{"compound": "1T-zirconium(IV) telluride", "system": "scheme: MBD-FI, parts: layers", "method": "HSE06 without dispersion (on r2SCAN+rVV10's structures)", "exfoliation energy per unit area from dispersion-uncorrected HSE06 [meV/Å²]": 1.9}